{"formula": "Rh (001) bonded to ZnO (10−10)", "xc": "r2SCAN+rVV10", "remark": "this method failed a lab check: a work of adhesion's change between two substrates", "work of separation [J/m²]": 2.24, "work of adhesion (at most twice the metal's surface energy) [J/m²]": 2.24, "contact angle [degrees]": 106}
{"formula": "Sn (100) bonded to Ti-terminated Ti2AlC (0001)", "xc": "r2SCAN+rVV10", "remark": "this method failed its lab check", "work of separation [J/m²]": 3.35, "work of adhesion (at most twice the metal's surface energy) [J/m²]": 1.19, "contact angle [degrees]": 0}
{"formula": "hexagonal InGaO3 (0001)/monoclinic Ta2O5 (100) interface", "xc": "r2SCAN+rVV10", "work of separation [J/m²]": 1.22, "shortest distance across [Å]": 1.86, "interface dipole [eV]": 0.677}
{"formula": "Pm-3m NdHg(110) on R-3m Bi3Se4(0001)", "xc": "r2SCAN+rVV10", "work of separation [J/m²]": 1.88, "shortest distance across [Å]": 2.70, "contact potential [eV]": -1.21}
{"formula": "rhombohedral Ti5Al2C3 (0001)/trigonal V6C5 (0001) interface", "xc": "r2SCAN+rVV10", "work of separation [J/m²]": 6.54, "shortest distance across [Å]": 2.10, "contact potential [eV]": -0.641}
{"formula": "R3m InSe(0001) on P2/c GdTaO4(010)", "xc": "r2SCAN+rVV10", "work of separation [J/m²]": 0.328, "shortest distance across [Å]": 3.00, "interface dipole [eV]": -0.297}
{"formula": "fcc Al (100)/tetragonal Ba2CaWO6 (110) interface", "xc": "r2SCAN+rVV10", "remark": "this method failed a lab check: work of separation", "work of separation [J/m²]": 1.30}
{"formula": "monoclinic Cu2SnS3 (010)/monoclinic Cu2GeSe3 (010) interface, fit 2", "xc": "r2SCAN+rVV10", "work of separation [J/m²]": 1.19, "shortest distance across [Å]": 2.25, "interface dipole [eV]": 0.135}
{"formula": "tetragonal MgSiAs2 (001)/tetragonal CdSnP2 (100) interface", "xc": "r2SCAN+rVV10", "work of separation [J/m²]": 2.48, "shortest distance across [Å]": 2.20}
{"formula": "Ni(OH)2 bilayer", "xc": "r2SCAN+rVV10", "work of separation [J/m²]": 0.632, "shear stiffness [GPa/nm]": 87.6, "gap between the layers' outermost nuclei [Å]": 0.528}
{"formula": "Cm ScAl3N4(010) [wurtzite (11-20)] on R-3m Ba3V2O8(0001)", "xc": "r2SCAN+rVV10", "work of separation [J/m²]": 0.90, "shortest distance across [Å]": 1.88, "interface dipole [eV]": 2.25}
{"formula": "Fm-3m ZrO2(110) on I4/mmm SrO2(001)", "xc": "r2SCAN+rVV10", "work of separation [J/m²]": 1.30, "shortest distance across [Å]": 2.21, "interface dipole [eV]": 0.30}
{"formula": "P6/mmm HfB2(10-11) on P-3m1 SrMg2As2(0001), fit 2", "xc": "r2SCAN+rVV10", "remark": "this method failed a lab check: work of separation", "work of separation [J/m²]": 1.42}
{"formula": "double perovskite Ca3WO6 (001)/cubic CaS (100) interface", "xc": "r2SCAN+rVV10", "work of separation [J/m²]": 1.58, "shortest distance across [Å]": 2.25, "interface dipole [eV]": -1.21}
{"formula": "cubic BaO (100)/γ-Bi2MoO6 (100) interface", "xc": "r2SCAN+rVV10", "work of separation [J/m²]": 1.19, "shortest distance across [Å]": 2.11, "interface dipole [eV]": -2.67}
{"formula": "cubic RuAl (110)/cubic Y2O3 (110) interface", "xc": "r2SCAN+rVV10", "remark": "this method failed a lab check: work of separation", "work of separation [J/m²]": 1.37}
{"formula": "hexagonal Ru (0001)/tetragonal CdAs2 (100) interface", "xc": "r2SCAN+rVV10", "remark": "this method failed a lab check: work of separation", "work of separation [J/m²]": 3.05}
{"formula": "cubic AgBr (110)/triclinic Te3SeO8 (001) interface, fit 2", "xc": "r2SCAN+rVV10", "work of separation [J/m²]": 0.250, "shortest distance across [Å]": 2.36, "interface dipole [eV]": 1.03}
{"formula": "Pd (111) bonded to MgCO3 (10−14)", "xc": "r2SCAN+rVV10", "remark": "this method failed a lab check: a work of adhesion's change between two substrates", "work of separation [J/m²]": 0.64, "work of adhesion (at most twice the metal's surface energy) [J/m²]": 0.64, "contact angle [degrees]": 132}
{"formula": "fcc Rh (100)/orthorhombic Ta3N5 (110) interface", "xc": "r2SCAN+rVV10", "remark": "this method failed a lab check: work of separation", "work of separation [J/m²]": 2.52}
{"formula": "hexagonal Pm (0001)/cubic MgS (100) interface", "xc": "r2SCAN+rVV10", "remark": "this method failed a lab check: work of separation", "work of separation [J/m²]": 1.13}
{"formula": "P4/nmm SnO(001) on I41/amd In2S3(001)", "xc": "r2SCAN+rVV10", "work of separation [J/m²]": 0.54, "shortest distance across [Å]": 2.96, "interface dipole [eV]": -0.92}
{"formula": "Fm-3m Pb(111) on Fm-3m HfO2(111)", "xc": "r2SCAN+rVV10", "remark": "this method failed a lab check: work of separation", "work of separation [J/m²]": 0.406}
{"formula": "InSe (0001) [P63/mmc]/rhombohedral RbDyS2 (0001) interface", "xc": "r2SCAN+rVV10", "work of separation [J/m²]": 0.241, "shortest distance across [Å]": 3.70, "interface dipole [eV]": 2.30}
{"formula": "hexagonal Sr (0001)/hexagonal Nb2AlC (0001) interface", "xc": "r2SCAN+rVV10", "work of separation [J/m²]": 2.08, "shortest distance across [Å]": 3.14, "contact potential [eV]": -1.96}
{"formula": "tetragonal Sr4As2O (110)/cubic ScPtSb (110) interface", "xc": "r2SCAN+rVV10", "work of separation [J/m²]": 1.08, "shortest distance across [Å]": 2.71, "interface dipole [eV]": -2.53}
{"formula": "hexagonal Ho (10-10)/TiSi2 (010) [Cmcm] interface", "xc": "r2SCAN+rVV10", "work of separation [J/m²]": 3.38, "shortest distance across [Å]": 2.66, "contact potential [eV]": -1.80}
{"formula": "cubic ScAl3 (111)/rhombohedral B13C2 (0001) interface", "xc": "r2SCAN+rVV10", "work of separation [J/m²]": 3.68, "shortest distance across [Å]": 2.16, "contact potential [eV]": -0.878}
{"formula": "I41/amd MoB(001) on I-4 ZnIn2Te4(100)", "xc": "r2SCAN+rVV10", "remark": "this method failed a lab check: work of separation", "work of separation [J/m²]": 1.15}
{"formula": "Ga(010) on Ta-ended TaN(0001) (ε-TaN structure)", "xc": "r2SCAN+rVV10", "work of separation [J/m²]": 4.31, "work of adhesion (at most twice the metal's surface energy) [J/m²]": 2.64, "contact angle [degrees]": 0, "spacing [Å]": 1.85}
{"formula": "delafossite PtCoO2 (0001)/monoclinic Y2Si2O7 (010) interface", "xc": "r2SCAN+rVV10", "remark": "this method failed a lab check: work of separation", "work of separation [J/m²]": 1.75}
{"formula": "cubic ZrO2 (111)/hexagonal CdSe (10-10) interface", "xc": "r2SCAN+rVV10", "work of separation [J/m²]": 0.483, "shortest distance across [Å]": 2.26, "interface dipole [eV]": -0.434}